DFT results

Calculations on Ba₅V₃O₁₂Cl (barium vanadate chloride) in P6₃/m with r2SCAN yield an energy spacing of the two uppermost valence bands of 0.00 eV.
Calculations on CaAgScS₃ in Cmcm with r2SCAN yield an energy spacing of the two uppermost valence bands of 0.00 eV.
Calculations on YCuSe₂ in P2/m with r2SCAN yield an energy spacing of the two uppermost valence bands of 0.02 eV.
With r2SCAN+rVV10, we obtain for PaOTeBr in R3m an energy spacing of the two uppermost valence bands of 0.00 eV.
With r2SCAN+rVV10, we obtain for ordered Ca₃Sb₀.₅As₁.₅ in Cmc2₁ an energy spacing of the two uppermost valence bands of 0.00 eV.
With r2SCAN, we obtain for BiRhO₃ in Cmcm an energy spacing of the two uppermost valence bands of 0.36 eV.
Calculations on InSbS₄ in Imma with r2SCAN yield an energy spacing of the two uppermost valence bands of 0.17 eV.
Calculations on SrAu₂F₈ in I422 with r2SCAN yield an energy spacing of the two uppermost valence bands of 0.00 eV.
Calculations on GeSe₂ (germanium(IV) selenide) in Ibam with r2SCAN+rVV10 yield an energy spacing of the two uppermost valence bands of 0.16 eV.
With r2SCAN+rVV10, we obtain for Li₂SeI₆ in R-3 an energy spacing of the two uppermost valence bands of 0.01 eV.
Calculations on Rb₃K₄O₂I₃ in Immm with r2SCAN+rVV10 yield an energy spacing of the two uppermost valence bands of 0.03 eV.
Calculations on BaTe₂O₆ in Cmcm with r2SCAN yield an energy spacing of the two uppermost valence bands of 0.03 eV.
With r2SCAN+rVV10, we obtain for ordered AgTe₀.₅S₁.₅ in Cmc2₁ an energy spacing of the two uppermost valence bands of 0.00 eV.
With r2SCAN+rVV10, we obtain for Cs2NbSeS2 in C2/m an energy spacing of the two uppermost valence bands of 1.42 eV.
With r2SCAN, we obtain for KSb₃O₄Br₂ in Amm2 an energy spacing of the two uppermost valence bands of 0.28 eV.
With r2SCAN, we obtain for PbZrO₃ (lead zirconium oxide) in Imma an energy spacing of the two uppermost valence bands of 0.80 eV.
With r2SCAN+rVV10, we obtain for Rb2ZnSbH in P21/m an energy spacing of the two uppermost valence bands of 0.00 eV.
With r2SCAN, we obtain for SrCaGaGeN in P2₁/m an energy spacing of the two uppermost valence bands of 0.56 eV.
Calculations on Rb₂HoGaI₆ in R-3 with r2SCAN+rVV10 yield an energy spacing of the two uppermost valence bands of 0.64 eV.
With r2SCAN, we obtain for AgCd₂IO₆ in R3 an energy spacing of the two uppermost valence bands of 0.00 eV.
With r2SCAN+rVV10, we obtain for C₁₂H₁₆ClN in P2₁ an energy spacing of the two uppermost valence bands of 0.14 eV.
With r2SCAN+rVV10, we obtain for C5H5NICl in P21/m an energy spacing of the two uppermost valence bands of 0.00 eV.
Calculations on CsAgSrBr4 in P21/m with r2SCAN+rVV10 yield an energy spacing of the two uppermost valence bands of 0.00 eV.
Calculations on LiVTe₃O₁₂ in P2 with r2SCAN yield an energy spacing of the two uppermost valence bands of 0.23 eV.
Calculations on P (elemental phosphorus) in P-3m1 with r2SCAN+rVV10 yield an energy spacing of the two uppermost valence bands of 1.48 eV.
Calculations on BaSrPtO₃ in C2/m with r2SCAN yield an energy spacing of the two uppermost valence bands of 0.15 eV.
With r2SCAN+rVV10, we obtain for Cs₄HSeBr in I4mm an energy spacing of the two uppermost valence bands of 0.13 eV.
With r2SCAN+rVV10, we obtain for ordered K₁.₅Na₀.₅Se in Ibam an energy spacing of the two uppermost valence bands of 0.00 eV.
With r2SCAN+rVV10, we obtain for C10H12BrNO4 in P-1 an energy spacing of the two uppermost valence bands of 0.01 eV.
With r2SCAN, we obtain for NaSc(SeO3)2 in Pnma an energy spacing of the two uppermost valence bands of 0.22 eV.
With r2SCAN+rVV10, we obtain for GeSi₂Se₆ in C2/c an energy spacing of the two uppermost valence bands of 0.21 eV.
With r2SCAN, we obtain for NaLiCdF₄ in Imma an energy spacing of the two uppermost valence bands of 0.06 eV.